First-principles data

AlCuNa2P2 (space group Ibam) by vdW-DF3-opt2 → formation energy per atom -0.5 eV/atom
(C4H8O2)(Br2)2 (space group C2/m) by r2SCAN+D4 → formation energy per atom -0.2 eV/atom
TlBa5Ge2 (space group I4/mcm) by DFT-r2SCAN → formation energy per atom -0.6 eV/atom
MgKBr3 (space group Cmcm) by r2SCAN+rVV10 → formation energy per atom -1.8 eV/atom
Mn2ThP2 (space group P2_1/m) by DFT-r2SCAN → formation energy per atom -0.8 eV/atom
InPd2Au (space group P3m1) by rVV10 → formation energy per atom -0.1 eV/atom
cobalt dioxide (space group P-3m1) by DFT-PBE → formation energy per atom -0.9 eV/atom
La3Po4 (space group I41/amd) by DFT-r2SCAN → formation energy per atom -1.5 eV/atom
Nb3P (space group I-4) by DFT-r2SCAN → formation energy per atom -0.7 eV/atom
RbLu2F7 (space group Pmmn) by r2SCAN+rVV10 → formation energy per atom -4.1 eV/atom
BaLa2CdO5 (space group I4/mcm) by DFT-r2SCAN → formation energy per atom -2.9 eV/atom
lutetium oxyiodide (space group C2/m) by r2SCAN+D4 → formation energy per atom -2.9 eV/atom
Be (space group R-3m) by r2SCAN+rVV10 → formation energy per atom 0.0 eV/atom
AuCu3-type In3Sc (space group Pm-3m) by PET-OMAD-S (machine-learned potential) → formation energy per atom -0.4 eV/atom
TaMo (space group Pm-3m) by DFT-PBEsol → formation energy per atom -0.2 eV/atom
Ga2ErCa3 (space group P2_1/m) by DFT-r2SCAN → formation energy per atom -0.4 eV/atom
hexagonal titanium diboride by DFT-r2SCAN → formation energy per atom -1.1 eV/atom [lab value: formation enthalpy = -323.8 kJ/mol (298 K)]
CrTiSbO6 (space group P42nm) by r2SCAN+U → formation energy per atom -2.4 eV/atom
Ca2BiNbO6 (space group P4/mmm) by MS2 (remark: doubtful: it includes the strain energy of another functional's geometry) → formation energy per atom -2.2 eV/atom
distrontium cerate (space group Pbam) by r2SCAN+U → formation energy per atom -3.4 eV/atom
CsB2F7 (space group Cm) by DFT-HSE06 → formation energy per atom -3.1 eV/atom
BaOs4Sb12 (space group Im-3) by DFT-r2SCAN → formation energy per atom -0.2 eV/atom
Cs3Pb3Bi (space group R3c) by DFT-r2SCAN → formation energy per atom -0.4 eV/atom
rock-salt zinc(II) selenide by optB88-vdW → formation energy per atom -0.5 eV/atom [lab value: ZnSe (F-43m): formation enthalpy = -163.2 kJ/mol, or -0.8457 eV/atom (298 K)]
Sc3O5H2F (space group Pmn2_1) by DFT-r2SCAN → formation energy per atom -3.1 eV/atom
calcium metaborate(I) by DFT-r2SCAN → formation energy per atom -2.9 eV/atom [lab value: formation enthalpy = -2030.9 kJ/mol (single crystal, 298 K)]
Sc2Mn3Al (space group P63/mmc) by DFT-r2SCAN → formation energy per atom -0.3 eV/atom
magnesium germanium arsenide (space group I-42d) by DFT-HSE06 → formation energy per atom -0.3 eV/atom
KSiSb (space group P6_3mc) by DFT-r2SCAN → formation energy per atom -0.2 eV/atom
CoZrF6 (space group Amm2) by r2SCAN+U → formation energy per atom -3.3 eV/atom
BiKSI2 (space group P2_1/m) by DFT-r2SCAN → formation energy per atom -0.9 eV/atom
CuCaSb (space group P6_3/mmc) by PET-MAD-S 1.6 (machine-learned potential) → formation energy per atom -0.8 eV/atom